PdPtS₂ in Pmmm, no. 47, temperature: 300, mass of: Pd, mass: 195.1 | Boltzmann equation in r2SCAN, with Pd's mass set to 195.1 | average lattice thermal conductivity at 300 K (BTE, r2SCAN) with the atomic mass of one element changed: 46.76 W/(m·K) | r2SCAN Boltzmann-transport lattice thermal conductivity κ_l along the best-conducting direction at 300 K after mass substitution on one element: 58.55 W/(m·K) | lowest directional κ_L at 300 K (r2SCAN, phonon BTE, mass of one element altered): 40.46 W/(m·K) | ratio of κ_ph along the most conductive direction to that along the least conductive at 300 K with one element assigned a different mass (Boltzmann transport, r²SCAN meta-GGA): 1.45 | mean phonon thermal conductivity of the isotopically pure crystal at 300 K from the Boltzmann transport equation in r2SCAN, with the mass of one element altered: 52.67 W/(m·K) | r²SCAN BTE mode-averaged phonon linewidth normalized by frequency at 300 K with mass substitution on one element: 0.28 %